compound & symmetry & theory & remark & magnetic moment [μB/formula unit] \\
\hline
K2NaCr8O17 & Cm & DFT (r2SCAN) & another spin order may be lower & 17.00 \\
SnRuCa$_2$N & P4/mmm & DFT (r2SCAN) & - & 0.00 \\
V$_2$CuS$_4$ & F-43m & DFT (r2SCAN) & - & 3.00 \\
MoGe & P2$_1$3 & DFT (r2SCAN) & - & 0.00 \\
Tl2BiInS4 & C2/m & DFT (r2SCAN) & - & 0.00 \\
1T-vanadium ditelluride & - & r2SCAN+D3(BJ)+SOC & other calculations of this phase find no net moment & 1.28 \\
MnPdCoFe & Pmmm & revPBE & another spin order may be lower & 6.46 \\
Ni$_3$Co$_2$ & I4/mmm & DFT (r2SCAN) & - & 5.71 \\
MnFePd3Ni3 & P-4m2 & DFT-PBE & another spin order may be lower & 9.65 \\
NiFeCsAs$_2$ & Pmma & DFT (r2SCAN) & - & 0.00 \\
Mo$_2$MgO$_4$ & I-4m2 & DFT (r2SCAN) & - & 0.00 \\
LiInSe2 & R-3m & r2SCAN+rVV10 & - & 0.00 \\
Sr2NiWO6 & I4/m & DFT (r2SCAN) & other calculations of this phase find no net moment & 2.0 \\
orthorhombic magnesium germanium nitride & Pna2$_1$ & DFT (r2SCAN) & - & 0.00 \\
Ti$_2$Na$_{12}$SiS$_{12}$ & P-42$_1$c & DFT (LDA) & - & 0.00 \\
TiW3P4 & Pm & DFT (r2SCAN) & - & 0.00 \\